DFT results

Zn2Pd4Sr3 (#12) | r²SCAN | 400–700 nm absorption cross section per volume of a sphere in water in the small-particle limit: 25 μm²/μm³ | 700–1350 nm absorption cross section per volume of a sphere in water in the small-particle limit: 7.8 μm²/μm³
InAlP2 (I-42d) | r²SCAN | powder d_eff: 30.3 pm/V | largest second-harmonic generation d coefficient for all-parallel polarisations: 41.5 pm/V | Miller δ: 0.075 pm/V
Ba3Sb2O (Pbam), interstitial H | r²SCAN+rVV10 with HSE06 band edges | unpaired-spin count for q = +1: 0.00 | unpaired-spin count for q = 0: 1 | unpaired-spin count for q = -1: 0.00
hawleyite (cadmium monosulfide), H at an interstitial site | r²SCAN with HSE06 band edges (remark: further charges may be stable) | (+/−) defect level above the top of the valence band: 2.04 eV | (+/−) defect level below the bottom of the conduction band: 0.07 eV
Mn2Y2Te5 (#8) | r²SCAN+rVV10 | E_f: -1.17 eV/atom
As23Sb20Se57 glass (at.%) | r²SCAN with HSE06's shift (remark: a learned potential made the glass) | refractive index n at λ = 1550 nm: 3.115
TiCo4Al3 (I4/mmm), at 9 GPa | GAM | magnetic moment per atom: 0.15 Bohr magnetons per atom
MnSb2N4H8S4 (#15) | r²SCAN+rVV10 | electric field gradient V_zz at Mn: 3.61 ×10²¹ V/m² | manganese electric field gradient (EFG) asymmetry parameter: 0.58 | absolute value of the nuclear quadrupole coupling constant of manganese: 28.8 MHz | position of the highest-frequency peak in the manganese NQR spectrum: 8.17 MHz | electric field gradient V_zz at Sb: -25.8 ×10²¹ V/m² | antimony electric field gradient (EFG) asymmetry parameter: 0.47
PuCsO4 (#14) | r²SCAN | E above hull: 0.0 meV atom⁻¹ | cohesive energy of the solid: 4.97 eV/atom | crystallographic density D_x: 6.60 g/cm³ | E_form (SOC): -2.495 eV/atom
VTi2MgO6 (#146), at 300 K | r²SCAN+U | phonon frequency below which 50% of the heat is carried for a grain size of 100 nm: 133 cm⁻¹ | phonon frequency below which 90% of the heat is carried for a grain size of 100 nm: 257 cm⁻¹
thallous thiocyanate (#57) | r²SCAN | bulk modulus K: 21 GPa
GaIn3Mg12 (#123), Zn-for-Mg substitution (site 4 of 5), 1 in 48 | optB88-vdW (remark: doubtful: it includes the strain energy of another functional's geometry) | substitution energy E_sub: 0.10 eV
Fe3Sr4O10 (#2) | r²SCAN+U | hole eff. mass (5° from bc-plane normal): 0.60 m0 | hole effective mass m_h* at 4° from [010]: 2.2 m0 | m* of holes at 3° from the normal to (001): 7.9 m0
CoMgF5 (#14) | r²SCAN+U | maximum spin moment within an atomic sphere: 3.11 μ_B | energy difference E_non-AM − E_AM between the most stable non-altermagnetic and altermagnetic orders: -1.1 meV per magnetic atom
Sc6VO12 (R-3) | r²SCAN | incompressibility K: 140 GPa
CdAt2 (P42/nmc) | r²SCAN+D3(BJ) | maximum phonon frequency at Γ (simulation cell): 153.9 cm⁻¹
AuSb (#63) | r²SCAN+rVV10 | Au 5d PDOS at E_F (states/eV/Au atom): 0.11 | Sb 5s PDOS at E_F (states/eV/Sb atom): 0.031 | Sb 5p PDOS at E_F (states/eV/Sb atom): 0.58
Mo2WSe6 (#187), +3% biaxial strain in the (0001) plane | LDA | calculated minimum direct band gap: 1.083 eV
NiBaBr6 (#166) | r²SCAN | lowest zone-center optical phonon frequency (negative if imaginary): -28.49 cm⁻¹
Ac3YRb4O8 (#166) | r²SCAN shifted to the HSE06 gap + SOC | long-wavelength index of refraction: 1.84 | electronic part of the relative permittivity (ε_el): 3.39 | n at 589 nm: 1.87 | long-wavelength birefringence: 0.063 | birefringence value (Δn) at λ = 589 nm: 0.069 | Abbe value: 35
Pd2PtCu (Cmmm) | r²SCAN | E_f: -0.10 eV/atom
monoclinic ScSr2SbO6 | r²SCAN | temperature coefficient of the valence band edge at 300 K (fixed lattice): 0.37 meV/K | zero-point renormalization of the valence band maximum at fixed lattice parameters: 312 meV | VBM renormalization at 300 K without thermal expansion: 368 meV
NaPb2LaCl8 (P2/m) | r²SCAN+rVV10 | conduction-band effective mass along b: 0.64 m0 | m_e* at 8° from c: 2.0 m0 | electron effective mass m* along a direction tilted 8° from the reciprocal axis a*: 17 m0
CaZr(AsO4)2 (I-4m2) | r²SCAN | maximum phonon frequency: 960 cm⁻¹ | highest LO phonon frequency at Γ: 955 cm⁻¹ | average phonon wavenumber: 405 cm⁻¹ | θ_D (from mean phonon frequency): 778 K | largest gap in the phonon spectrum: 213 cm⁻¹ | zero-point energy (ZPE): 75.4 meV atom⁻¹